Crystal; Space group; Method; Remark; Adsorption energy of OH by RPBE [eV]
CaCu2O3 (110) surface; Pmmn; RPBE; relaxed again to a c axis 9% longer than its try's; 0.34